Computed values

Li₃S₆Sc₂U (space group C2/m) by r²SCAN -> magnetic moment per formula unit 3.0 μB
CuF₉Li₇ (space group P1) by r²SCAN -> magnetic moment per formula unit 0.00 μB